Simulation summary

tetragonal Ta-Mo-W-Al compound Ta3MoW2Al2 (I4mm) was studied in r²SCAN, where its unit cell volume (16 atoms) equals 263.7 Å³.

tetragonal CuTiSbS4 (I-42d) was studied in r²SCAN+rVV10, where its conventional cell volume (112 atoms) equals 2221 Å³.

Within HSE06, CdCN2 (R-3m) is found to have a unit cell volume (hexagonal axes) of 161.0 Å³ and a number of formula units Z of 3.

hexagonal magnesium niobium oxide Mg4Nb2O9 (P6_3/m) was studied in SevenNet-l3i5 (machine-learned potential), where its unit cell volume (Z = 2) equals 344.7 Å³.

tetragonal W-Mo-Ru compound WMoRu2 (P4/mmm) was studied in PET-OMat-S (machine-learned potential), where its conventional cell volume equals 59.69 Å³ and its number of atoms in the cell equals 4.

Within r²SCAN+rVV10, tetragonal Bi5O4S2Cl3 (I4mm) is found to have a cell volume V of 556.6 Å³ and a number of formula units Z of 2.

trigonal silver bismuth ditelluride (P-3m1) was studied in r²SCAN+rVV10, where its unit cell volume (4 atoms) equals 117.8 Å³.

monoclinic C15H13ClN2O (P2_1) was studied in r²SCAN+rVV10, where its unit cell volume equals 638.7 Å³, its number of atoms in the cell equals 64 and its volume per atom equals 9.980 Å³.

orthorhombic Al2PSb (Pmc2_1) was studied in PET-MAD-S 1.6 (machine-learned potential), where its volume of the conventional unit cell (8 atoms) equals 197.6 Å³.

monoclinic Mg4ZnS2SeTe2 (Cm) was studied in r²SCAN, where its cell volume (20 atoms) equals 530.8 Å³.

orthorhombic Ti-Pd-Cu compound Ti4PdCu (Cmmm) was studied in r²SCAN, where its unit cell volume equals 188.4 Å³, its number of atoms in the cell equals 12 and its volume per atom equals 15.70 Å³.

wurtzite gallium monophosphide (P6_3mc) was studied in PBEsol, where its unit-cell volume equals 80.25 Å³ and its number of formula units Z equals 2.